| Compound | Space group | Functional | Remark | Magnetic moment [μB per formula unit] |
|---|---|---|---|---|
| triclinic Ho2CuSi4O12 | P-1, triclinic | r²SCAN | 4f moments left out; the magnetic order is undecided | 1.00 |